Simulation summary

r2SCAN with spin-orbit coupling, ΔSCF scaled to measurement run on tetragonal strontium lanthanum gallate [I4mm] finished: A-band excitation energy of Bi(III) = 3.96 eV